First-principles data

tetragonal MgF$_2$(110)/tetragonal CuInSe$_2$(101) heterointerface / r2SCAN+rVV10 with HSE06 band edges / valence-band offset (MgF$_2$ minus CuInSe$_2$): -6.16 eV / conduction-band offset (MgF$_2$ minus CuInSe$_2$): 2.73 eV
Zn3(BO3)2 (P-1) / r²SCAN / electron effective mass m$_n$* (density of states): 0.45 m0 / conduction-band effective DOS at 300 K: 7.6e+18 cm⁻³ / energy separation to the next conduction band: 1.68 eV / valence-band hole effective mass: 3.6 m0 / density of states effective mass of holes: 6.6 m0 / effective density of states in the valence band at 300 K: 4.3e+20 cm⁻³
Ac$_6$NpO$_{12}$ (R-3) / r²SCAN / shortest Np–O distance: 2.09 Å / shortest Ac–O distance: 2.44 Å
Gd$_2$Cl$_3$ (C2/m) / r2SCAN+rVV10 and HSE06 / static dielectric constant ε$_0$: 10
Zr2N (P42/mnm) / HSE / electronic density of states near the Fermi level (within about 0.2 eV): 0.369 states/eV per atom
CoIr$_3$Sb$_4$Te$_4$ (R3) / GGA-PBEsol (remark: without LO-TO splitting) / highest phonon wavenumber at q = 0 (without LO–TO splitting): 238 cm^-1
MgCdS$_2$ (P3m1), manganese replacing cadmium (site 2 of 3), 1-in-9 replacement / r²SCAN / substitution energy: -0.6 eV
NbNiB$_2$ (Pnma) / r2SCAN + SOC (remark: The undoped crystal's own electrons and holes change the coefficient by 10 μV/K or more up to 10²¹ per cm³ at 300 K, up to 10²¹ at 600 K and up to 10²¹ at 900 K, and the second set's often at heavier doping and lower temperature too. Those values, of which some even have their sign reversed, hang on the overlap, and on giving electrons and holes the same relaxation time. r2SCAN can close a real gap) / undoped conductivity σ along lattice vector c divided by scattering time τ at 300 K: 77 ×10¹⁸ per Ω m s / undoped conductivity σ along lattice vector c divided by scattering time τ at 600 K: 86 ×10¹⁸ per Ω m s / undoped conductivity σ along lattice vector c divided by scattering time τ at 900 K: 97 ×10¹⁸ per Ω m s